Simulation summary

| formula | symmetry | functional | result |
|---|---|---|---|
| Ti5Co4Ga | P4/mmm | DFT (r2SCAN) | energy above the ground-state hull 23 meV per atom; cohesive energy 4.93 eV atom⁻¹; total DOS at the Fermi energy 0.47 per eV per atom; Sommerfeld constant without mass enhancement 11.1 mJ/(mol K²); ρ 6.55 g/cc |
| PdRhMg2 | #225 | DFT (r2SCAN) | energy above the ground-state hull 0.0 meV per atom; cohesive energy 3.87 eV atom⁻¹; total DOS at the Fermi energy 0.25 per eV per atom; Sommerfeld constant without mass enhancement 2.36 mJ/(mol K²); ρ 7.10 g/cc |
| PdIrZrSc | #216 | DFT (r2SCAN) | energy above the ground-state hull 34 meV per atom; cohesive energy 6.15 eV atom⁻¹; total DOS at the Fermi energy 0.60 per eV per atom; Sommerfeld constant without mass enhancement 5.64 mJ/(mol K²); ρ 10.19 g/cc; formation enthalpy with spin-orbit coupling -0.912 eV atom⁻¹ |
| Al2Zn15Ca2 | #166 | DFT (r2SCAN) | energy above the ground-state hull 18 meV per atom; cohesive energy 1.97 eV atom⁻¹; total DOS at the Fermi energy 0.22 per eV per atom; Sommerfeld constant without mass enhancement 9.9 mJ/(mol K²); ρ 6.11 g/cc |